DFT results

## NaSrP3O9 (P-1)
r2SCAN meta-GGA results
upper limit of the phonon spectrum: 1335 cm^-1
highest zone-center longitudinal optical phonon frequency: 1334 cm^-1
mean phonon frequency: 496 cm^-1
Debye temperature from the first moment of the phonon density of states: 951 K
widest phononic band gap: 95 cm^-1
vibrational energy at 0 K: 92.2 meV per atom

## Gd2Si2O7 (P-1)
r2SCAN meta-GGA results
upper limit of the phonon spectrum: 1070 cm^-1
highest zone-center longitudinal optical phonon frequency: 1069 cm^-1
mean phonon frequency: 440 cm^-1
Debye temperature from the first moment of the phonon density of states: 844 K
widest phononic band gap: 99 cm^-1
vibrational energy at 0 K: 81.8 meV per atom